DFT results

r²SCAN gives ScNiIn2 (space group Cmcm) a wavelength (dip in reflectance) of 480 nm and a reflectance (dip in reflectance) of 46 %. r²SCAN gives LaMgCu2Zn2 (space group P-3m1) a wavelength (dip in reflectance) of 480 nm and a reflectance (dip in reflectance) of 51 %. r²SCAN gives ScTiSi (space group P-62m) a wavelength (dip in reflectance) of 580 nm and a reflectance (dip in reflectance) of 45 %. r²SCAN+rVV10 gives CdGa4Bi4S (space group R3m) a wavelength (dip in reflectance) of 510 nm and a reflectance (dip in reflectance) of 36 %. r²SCAN predicts that MgZr4Ag (space group P4/mmm) has a wavelength (dip in reflectance) of 540 nm and a reflectance (dip in reflectance) of 55 %. r²SCAN gives ZrNbSi (space group P4/nmm) a wavelength (dip in reflectance) of 600 nm and a reflectance (dip in reflectance) of 50 %. r²SCAN gives CaZnSi2 (space group Cmcm) a wavelength (dip in reflectance) of 470 nm and a reflectance (dip in reflectance) of 45 %. r²SCAN gives PaNiRh2 (space group P4/mmm) a wavelength (dip in reflectance) of 740 nm and a reflectance (dip in reflectance) of 46 %. r²SCAN+rVV10 gives KGaSb (space group Pmmn) a wavelength (dip in reflectance) of 390 nm and a reflectance (dip in reflectance) of 36 %. r²SCAN gives Ca2PtSn (space group P21/m) a wavelength (dip in reflectance) of 460 nm and a reflectance (dip in reflectance) of 31 %. r²SCAN predicts that Sr2CaPd4As3 (space group P-4m2) has a wavelength (dip in reflectance) of 530 nm and a reflectance (dip in reflectance) of 36 %. r²SCAN gives MgIrSn (space group P4/nmm) a wavelength (dip in reflectance) of 390 nm and a reflectance (dip in reflectance) of 35 %. r²SCAN gives BiPt3O8 (space group P63mc) a wavelength (dip in reflectance) of 670 nm and a reflectance (dip in reflectance) of 16 %. r²SCAN predicts that Ti3PdC2 (space group P63/mmc) has a wavelength (dip in reflectance) of 460 nm and a reflectance (dip in reflectance) of 43 %. r²SCAN predicts that RhTa3S6 (space group P6322) has a wavelength (dip in reflectance) of 580 nm and a reflectance (dip in reflectance) of 27 %. r²SCAN predicts that Ti3VC2As2 (space group P3m1) has a wavelength (dip in reflectance) of 450 nm and a reflectance (dip in reflectance) of 42 %.